Compound; Space group; Functional; Remark; Result
CrPt12; Im-3; r²SCAN; "not the ground state; doubtful"; unit cell volume (Z = 2) 404.4 Å³
B1 Be2 F2 O3 Rb1; #155; SevenNet-l3i5 (machine-learned potential); -; "unit cell volume (hexagonal axes) 355.9 Å³; number of formula units Z 3; volume per atom 13.18 Å³"
Co4 Ni1 Pd2; #160; PBEsol; -; "unit cell volume (hexagonal axes) 248.0 Å³; number of formula units Z 3; volume per atom 11.81 Å³"
As2 Mg1 Sb2 Si2 Zn1; #5; LDA; -; "unit cell volume 400.9 Å³; number of formula units Z 2"
Cu3 S4 Sb1; #215; revTPSS; -; "unit cell volume (Z = 1) 155.7 Å³; volume per atom 19.46 Å³"
spinel cobalt(II) chromite; #227; MACE-MPA-0 (machine-learned potential); -; unit cell volume (56 atoms) 600.7 Å³
GaInN2; C2/m; PET-OMAD-S+D3(BJ) (machine-learned potential); -; "unit cell volume 86.16 Å³; number of atoms in the cell 8; volume per atom 10.77 Å³"
Zr2CO; R-3m; PBE; -; "unit cell volume (hexagonal axes, Z = 3) 154.1 Å³; volume per atom 12.84 Å³"
Fe1 Pd2; #62; PBEsol; -; "unit cell volume (Z = 4) 165.0 Å³; volume per atom 13.75 Å³"
As1 S3 Sc4; #139; MACE-MPA-0 (machine-learned potential); -; unit cell volume (Z = 2) 294.0 Å³
BaAl2HfO6; R32; LDA; -; "unit cell volume (hexagonal axes) 312.8 Å³; number of atoms in the cell 30; volume per atom 10.43 Å³"
Ba1 Co1 Ge2 Pt1; #119; PBEsol; -; unit cell volume (10 atoms) 201.7 Å³
Cd1 Ge1 In2 N4; #121; HSE06; -; unit cell volume (Z = 2) 228.1 Å³
Cu1 Ni1 Sr1 Zn1; #160; rVV10; -; "unit cell volume (hexagonal axes) 246.1 Å³; number of atoms in the cell 12; volume per atom 20.50 Å³"
Cl38 F1 H1 K8 Pb1 Sn7 Sr8; #1; r2SCAN+rVV10; -; "unit cell volume 1683 Å³; number of formula units Z 1"
Ba3Mg3Cu2Au; P-6; r²SCAN; -; unit cell volume (9 atoms) 260.5 Å³
C3 N1 Nb2 V2; #166; PBEsol; -; unit cell volume (hexagonal axes, Z = 3) 235.1 Å³
Hf1 O6 Zn2 Zr1; #123; PBE; -; "unit cell volume 138.5 Å³; number of formula units Z 1"
Mg2HgHf3Ti3Ag3; Cmm2; HSE06; -; unit cell volume (24 atoms) 463.9 Å³
Mo2 O12 Te1 W1; #75; SevenNet-l3i5 (machine-learned potential); -; "unit cell volume 221.2 Å³; number of atoms in the cell 16"
Al2 Se1 Te1; #160; PBE+D3(BJ); -; unit cell volume (hexagonal axes, 12 atoms) 328.6 Å³
Au1 In1 Pd1; #166; HSE06; -; unit cell volume (hexagonal axes, 18 atoms) 346.5 Å³
Cd1 Cu2 Mg1; #225; HISS+SOC; -; "unit cell volume 252.4 Å³; number of formula units Z 4"
Al3 As4 In1; #215; PBEsol; -; unit cell volume (8 atoms) 192.9 Å³